Calculated properties

Calculations on orthorhombic U3GeSi4 in Amm2 with r2SCAN yield a volume of the unit cell (16 atoms) of 320.0 Å³.

With r²SCAN+D3(BJ), we obtain for HfH2Se2 in C2/m a cell volume of 211.9 Å³, a number of formula units Z of 2 and a volume per atom of 21.19 Å³.

With GFN1-xTB (tight binding), we obtain for SnPbSi6 in R3m a cell volume V (hexagonal axes, Z = 3) of 591.5 Å³.

Calculations on rhombohedral CSi3 in R3m with PBE yield a conventional cell volume (hexagonal axes) of 177.9 Å³, a number of atoms in the cell of 12 and a volume per atom of 14.82 Å³.

With PBE, we obtain for Y2SSe2 in P-6m2 a conventional cell volume of 150.3 Å³, a number of atoms in the cell of 5 and a volume per atom of 30.07 Å³.

Calculations on NbCu3 in I4/mmm with OFR2 yield a cell volume of 103.6 Å³ and a number of atoms in the cell of 8.

Calculations on rhombohedral sodium lutetium sulfide in R-3m with PBEsol yield a unit cell volume (hexagonal axes) of 253.7 Å³ and a number of formula units Z of 3.

With optPBE-vdW, we obtain for NiSnGe in F-43m a unit-cell volume (12 atoms) of 224.7 Å³ and a volume per atom of 18.72 Å³.

With MACE-MPA-0 (machine-learned potential), we obtain for tetragonal CoPtCu in P4/nmm a cell volume V of 78.37 Å³ and a number of atoms in the cell of 6.

With PBEsol, we obtain for orthorhombic Cd2SeTe in Pmmn a unit cell volume of 198.2 Å³ and a number of formula units Z of 2.

Calculations on Bi2Co2Ga2O9 in Pbam with r²SCAN+U yield a cell volume (Z = 2) of 367.5 Å³.

Calculations on Sr2Ni4GeP3 in Amm2 with MACE-MPA-0 (machine-learned potential) yield a unit-cell volume (Z = 2) of 330.0 Å³ and a volume per atom of 16.50 Å³.

With r2SCAN, we obtain for triclinic OsBe7Ge8As16 in P1 a unit cell volume of 645.8 Å³ and a number of atoms in the cell of 32.

Calculations on rhombohedral AgMnF4 in R-3 with PBE yield a volume of the unit cell (hexagonal axes) of 833.8 Å³ and a number of atoms in the cell of 54.

With PBEsol, we obtain for Ca3TiN3 in Cmcm a conventional cell volume (Z = 4) of 451.3 Å³.

With r2SCAN, we obtain for NaBF4 in I-4 a unit cell volume of 256.0 Å³ and a number of formula units Z of 2.

With PBEsol, we obtain for tetragonal MnFeAs in P4/nmm a volume of the unit cell of 76.77 Å³, a number of formula units Z of 2 and a volume per atom of 12.79 Å³.

With LDA, we obtain for SrPd2In in R-3m a unit cell volume (hexagonal axes, 12 atoms) of 267.4 Å³.

With r2SCAN, we obtain for Yb2BiTe in R-3m (remark: doubtful: it relaxed to a cell whose proportions differ from the given one's by over 8%) a volume of the unit cell (hexagonal axes) of 381.7 Å³ and a number of atoms in the cell of 12.

Calculations on MgHg2ZnTe4 in Pmm2 with r2SCAN yield a unit-cell volume of 265.6 Å³ and a number of formula units Z of 1.

With PET-MAD-S 1.6+D3(BJ) (machine-learned potential), we obtain for orthorhombic Cu2InGaO4 in Pnnm a cell volume of 193.4 Å³ and a number of formula units Z of 2.

With r2SCAN, we obtain for BaCu2Si in Pmmn a cell volume of 169.0 Å³ and a number of formula units Z of 2.

Calculations on trigonal Cd3SSeTe in P3m1 with PBE+D3 yield a cell volume of 177.0 Å³ and a number of atoms in the cell of 6.

Calculations on triclinic C5H4O2N4 in P-1 with r²SCAN+rVV10 yield a volume of the conventional unit cell (Z = 2) of 273.9 Å³.

With r2SCAN, we obtain for rhombohedral CaLa2GeO6 in R-3 a cell volume V (hexagonal axes) of 393.6 Å³ and a number of formula units Z of 3.

Calculations on hexagonal LiBaAs in P6_3/mmc with HSE06 yield a volume of the conventional unit cell (Z = 2) of 163.0 Å³.

With r²SCAN+rVV10, we obtain for orthorhombic GdFeSc30Te16Se32 in Fmm2 a conventional cell volume (320 atoms) of 8522 Å³.

Calculations on cubic TaRhCu4 in F-43m with PBEsol yield a conventional cell volume of 297.5 Å³ and a number of formula units Z of 4.

Calculations on K2Dy4Cu4S9 in C2/m with r2SCAN yield a unit cell volume (38 atoms) of 802.6 Å³.

Calculations on cubic LaCrF6 in Fm-3m with PBEsol+U yield a unit cell volume (Z = 4) of 607.0 Å³.

With r2SCAN, we obtain for cubic FeCo2Pb in Fm-3m a cell volume of 224.2 Å³ and a number of atoms in the cell of 16.

Calculations on rhombohedral LuGaO3 in R3c with MACE-MPA-0 (machine-learned potential) yield a unit cell volume (hexagonal axes) of 347.4 Å³ and a number of atoms in the cell of 30.